Calculated properties

DFT (r2SCAN) gives orthorhombic Mg14AgGa in Amm2 a real part of the dielectric constant at a wavelength of 633 nm of -33 and an imaginary permittivity ε″ at 633 nm of 10.
DFT (r2SCAN) predicts that tetragonal NbPd9Cu2 in P4/mmm has a real part of the dielectric constant at a wavelength of 633 nm of -9.0 and an imaginary permittivity ε″ at 633 nm of 27.